CuAlSeS (I212121)
functional: r2SCAN+rVV10
lattice thermal conductivity along a at 300 K by the Boltzmann equation in r2SCAN: 5.64 W/(m K)
lattice thermal conductivity along b at 300 K by the Boltzmann equation in r2SCAN: 6.03 W/(m K)
lattice thermal conductivity along c at 300 K by the Boltzmann equation in r2SCAN: 5.82 W/(m K)
free path beyond which half of the heat is carried at 300 K by the Boltzmann equation in r2SCAN: 172.9 nm
mean lattice thermal conductivity with one isotope of each element at 300 K by the Boltzmann equation in r2SCAN: 5.87 W/(m K)
share of the heat-carrying phonons' scattering that is by four-phonon collisions at 300 K by the Boltzmann equation in r2SCAN: 13.9 %

MgZn2BeO4 (I-42m)
functional: r2SCAN meta-GGA
lattice thermal conductivity along a at 300 K by the Boltzmann equation in r2SCAN: 30.22 W/(m K)
lattice thermal conductivity along b at 300 K by the Boltzmann equation in r2SCAN: 30.22 W/(m K)
lattice thermal conductivity along c at 300 K by the Boltzmann equation in r2SCAN: 26.21 W/(m K)
free path beyond which half of the heat is carried at 300 K by the Boltzmann equation in r2SCAN: 82.4 nm
mean lattice thermal conductivity with one isotope of each element at 300 K by the Boltzmann equation in r2SCAN: 31.32 W/(m K)
share of the heat-carrying phonons' scattering that is by four-phonon collisions at 300 K by the Boltzmann equation in r2SCAN: 4.8 %

Hg2CdTe2S (Cmc2_1)
functional: r2SCAN+rVV10
lattice thermal conductivity along a at 300 K by the Boltzmann equation in r2SCAN: 0.40 W/(m K)
lattice thermal conductivity along b at 300 K by the Boltzmann equation in r2SCAN: 0.42 W/(m K)
lattice thermal conductivity along c at 300 K by the Boltzmann equation in r2SCAN: 0.50 W/(m K)
free path beyond which half of the heat is carried at 300 K by the Boltzmann equation in r2SCAN: 5.9 nm
mean lattice thermal conductivity with one isotope of each element at 300 K by the Boltzmann equation in r2SCAN: 0.44 W/(m K)
share of the heat-carrying phonons' scattering that is by four-phonon collisions at 300 K by the Boltzmann equation in r2SCAN: 41.0 %

HgGa4As4Se (R3m)
functional: r2SCAN meta-GGA
lattice thermal conductivity along a at 300 K by the Boltzmann equation in r2SCAN: 5.52 W/(m K)
lattice thermal conductivity along b at 300 K by the Boltzmann equation in r2SCAN: 5.52 W/(m K)
lattice thermal conductivity along c at 300 K by the Boltzmann equation in r2SCAN: 1.07 W/(m K)
free path beyond which half of the heat is carried at 300 K by the Boltzmann equation in r2SCAN: 19.5 nm
mean lattice thermal conductivity with one isotope of each element at 300 K by the Boltzmann equation in r2SCAN: 4.10 W/(m K)
share of the heat-carrying phonons' scattering that is by four-phonon collisions at 300 K by the Boltzmann equation in r2SCAN: 18.9 %